{"compound": "NbZrGeO6", "space_group": "P3m1, trigonal", "method": "WC", "DOS within ~0.2 eV of E_F [states/eV per atom]": 0.316}
{"compound": "D022 TiAl3", "space_group": "I4/mmm", "system": "+1.5% biaxial strain in the (001) plane", "method": "EAM (force field)", "remark": "doubtful: it relaxed to a cell whose proportions differ from the given one's by over 8%; without LO-TO splitting", "top zone-centre optical mode [cm^-1]": 383}